At the r2SCAN meta-GGA level, TiPd₈ (space group I4/mmm) shows a bulk modulus of 189 GPa.
According to r2SCAN meta-GGA, BaPt₄Zn₉ (space group I4/mcm) has a mean Bader charge (Ba) of 1.33 e, a mean Bader charge (Pt) of -1.07 e and a mean Bader charge (Zn) of 0.33 e.
According to r2SCAN meta-GGA, Sc₆NiSe₂ (space group P6̄2m) has a mean Bader charge (Sc) of 1.13 e, a mean Bader charge (Ni) of -3.20 e and a mean Bader charge (Se) of -1.79 e.
According to r2SCAN meta-GGA, Hf₃Ni₄Sb₄ (space group I4̄2m) has an electron Frohlich coupling of 0.205, an electron polaron binding of 6.1 meV, an electron polaron mass of 0.83 m_e and a mean longitudinal polar phonon of 30 meV.
According to DD-r²SCANH, CsKCAs₂ (space group Cm) (3 + 3 superlattice) has a calculated band gap of 2.77 eV.
At the r²SCAN with HSE06 band edges level, Se on Sb's site in TbPtSb (space group F-43m) (in the growth that favours it most) (remark: further charges may be stable) shows a formation energy with Fermi level in mid gap of 1.59 eV.
According to r²SCAN+rVV10, amorphous Zn₀.₄₆In₀.₃₉Hf₀.₁₅O₁.₃₄₅ (remark: a learned potential made the glass) has a density of 6.888 g/cm³, a Young's modulus of 107.254 GPa, a mean coordination of the cations of 5.065, a mean bond length of 2.081 Å and a formation energy of -2.048 eV/atom.
According to r²SCAN+U+rVV10 shifted to the HSE06 gap, NH₄FeBr₃ (space group P1) has a refractive index at 589 nm (nearly perpendicular to the ab plane) of 1.88, a refractive index at 589 nm (at 42° from b) of 1.89 and a refractive index at 589 nm (at 35° from a) of 1.93.
According to HSE12, Pb2Hg2S3Te (space group Amm2) has a calculated smallest direct gap of 1.361 eV.
According to r²SCAN with HSE06 band edges, the Ta self-interstitial (Taᵢ) in β-lithium orthotantalate (space group C2/c) has an emission width at 300 K (hole capture at charge +3) of 0.70 eV.
At the r²SCAN with HSE06 band edges level, interstitial O in Ca11Al14O32 (space group C2) (in the growth that favours it most) shows a formation energy with Fermi level at valence band top (charge +2) of 1.71 eV, a formation energy with Fermi level at valence band top (charge 0) of 1.47 eV, a formation energy with Fermi level at valence band top (charge -1) of 4.06 eV and a formation energy with Fermi level at valence band top (charge -2) of 7.31 eV.
At the r2SCAN meta-GGA level, Ti₂Co₃Pt₃ (space group Pmmm) shows a reflectance (450 nm) of 65 %, a reflectance (550 nm) of 66 %, a reflectance (633 nm) of 66 % and a reflectance (650 nm) of 66 %.
According to r2SCAN meta-GGA, AgPtIrO₆ (space group P3̄1c) (at 300 K) has a median speed (heat carriers along the worst direction) of 1.3 km/s and a median lifetime (heat carriers along the worst direction) of 20 ps.
At the r²SCAN+rVV10 with HSE06 band edges level, Cu-site Eu (Eu_Cu) in chalcopyrite copper aluminum telluride (remark: further charges may be stable) shows a unpaired electrons (charge +1) of 7 and a unpaired electrons (charge 0) of 8.
According to r2SCAN meta-GGA, Ho2ZrS5 (space group Pnma) has an electron density of states mass of 0.92 m_e, an effective density of conduction states at 300 K of 2.2e+19 per cm³, a distance to the next conduction band of 0.27 eV, a hole mass of 0.71 m_e, a hole density of states mass of 0.68 m_e and an effective density of valence states at 300 K of 1.4e+19 per cm³.
At the r²SCAN+rVV10 with HSE06 band edges level, Fm-3m PbS(100) on F-43m CdS(100) shows a valence offset (film less substrate) of 1.49 eV.
At the r2SCAN meta-GGA level, Ta₂Ni₃Si (space group R3̄m) shows a site moments (Ta) of 0.44 μB and a site moments (Ni) of 0.56 μB.
According to HSE06 + spin-orbit coupling, holes in Sr₂Zn₂O₂TeSe (space group P3m1) has a highest power factor over relaxation time (300 K) of 4.4 ×10¹⁰ W/(m K² s), a highest power factor over relaxation time (600 K) of 7.6 ×10¹⁰ W/(m K² s) and a highest power factor over relaxation time (900 K) of 10 ×10¹⁰ W/(m K² s).
According to r2SCAN meta-GGA, NbAs (space group Pnma) has an interband ε2 (0.5 eV) of 45, an interband ε2 (0.75 eV) of 28, an interband ε2 (1 eV) of 23, an interband ε2 (1.25 eV) of 22, an interband ε2 (1.5 eV) of 23 and an interband ε2 (2 eV) of 19.
At the HSE06 hybrid DFT level, BaMg2P2O8 (space group P-3) (remark: without LO-TO splitting) shows a top optical phonon of 1198 cm⁻¹.
At the r²SCAN with HSE06 band edges level, Sm-site Pr (Pr_Sm) in β-RbSmMo₂O₈ (in the growth that favours it most) shows a formation energy with Fermi level at valence band top (charge 0) of -0.07 eV.
According to r²SCAN+U+rVV10, TlMnInBr₄ (space group P2₁/m) has an energy above hull of 64 meV/atom, a density of 5.03 g/cm³ and a formation energy with spin-orbit coupling of -0.946 eV/atom.
According to r²SCAN+U+rVV10, NaLi₂MnBr₆ (space group P1) has a nearest neighbours (Mn–Br) of 2.50 Å, a nearest neighbours (Li–Br) of 2.56 Å and a nearest neighbours (Na–Br) of 2.78 Å.
At the r²SCAN+U level, TmFe₂O₄ (space group C2/m) shows a net moment without 4f moments of 0.00 μB per formula unit.
At the r2SCAN meta-GGA level, Ba₈Zr₃Sb₄O₂₄ (space group I4/mmm) (at 300 K) shows a lattice thermal conductivity (a) of 4.2 W/(m K), a lattice thermal conductivity (b) of 4.2 W/(m K) and a lattice thermal conductivity (c) of 3.6 W/(m K).
At the r²SCAN+rVV10 level, IrSF (space group P6₁) shows a net moment of 0.00 μB per atom.
At the HISS level, AgTlSe₂ (space group R3̄m) (+2.4% biaxial strain in the (11-20) plane) (remark: doubtful: the cells may differ in a second way, such as a distortion that only some of them made, so their differences needn't come from the stated change) shows a calculated band gap of 0.50 eV. Measurements on unstrained AgTlSe2 (phase not stated) find a band gap of 0.72 eV.
According to r²SCAN+U, CuZn₂WO₆ (space group P2₁/c) has an electrons per atom (filled shells, O 2p) of 5.1 and a band centre from the valence band top (filled shells, O 2p) of -2.82 eV.
At the r²SCAN+U level, manganese(III) metaphosphate (MnP₃O₉) (space group P1̄) shows an electron mass (at 8° from c) of 5.1 m_e and an electron mass (at 8° from the normal to the bc plane) of 37 m_e.
According to r2SCAN meta-GGA, Rb₂AsF₆ (space group Fm3̄m) has a volume of 17.7 Å³ per atom.
At the r2SCAN meta-GGA level, TiSn₇O₁₆ (space group Immm) (at 600 K) shows a lattice thermal conductivity (a) of 11 W/(m K), a lattice thermal conductivity (b) of 9.8 W/(m K) and a lattice thermal conductivity (c) of 12 W/(m K).
At the HSE06 + spin-orbit coupling level, mobile electrons in Ca₂Ag₃AsO₆ (space group C2/m) shows a Seebeck coefficient at 600 K (doping 1e+18 per cm³) of -503 μV/K, a Seebeck coefficient at 600 K (doping 1e+19 per cm³) of -307 μV/K and a Seebeck coefficient at 600 K (doping 1e+20 per cm³) of -132 μV/K.